{"formula": "rhombohedral Tl4Er3", "sg": "R-3", "xc": "phonons alone in r2SCAN, at 300 K", "r2SCAN electron mean free path at 300 K [nm]": 2.1}